r2SCAN+rVV10 predicts that Ima2 Ba2In2O5(100) on P42/mnm GeO2(110) has a shortest distance across of 1.79 Å. r2SCAN+rVV10 predicts that a film of SiTe2(01-11) on Cu2CdSnS4(001) has a shortest distance across of 2.62 Å and an interface dipole of -0.53 eV. r2SCAN+rVV10 predicts that a film of Au(111) on Cu2HgGeS4(110) has a shortest distance across of 2.39 Å and an interface dipole of -0.356 eV. r2SCAN+rVV10 gives a film of MgPd(110) on Ba2PCl(10-14) a shortest distance across of 2.60 Å and an interface dipole of 1.75 eV. r2SCAN+rVV10 predicts that a film of NiS(10-11) on BiNbO4(010) has a shortest distance across of 1.93 Å. r2SCAN+rVV10 predicts that R-3m As(0001) on P-4m2 AlGaAs2(100) [zincblende (110)] has a shortest distance across of 2.52 Å and an interface dipole of 0.03 eV. r2SCAN+rVV10 predicts that Fm-3m Al(110) on R3m InSe(0001) has a shortest distance across of 2.88 Å and an interface dipole of -0.09 eV. r2SCAN+rVV10 gives P63/mmc V2AlC(0001) on R-3m Bi2Te3(0001) a shortest distance across of 2.59 Å.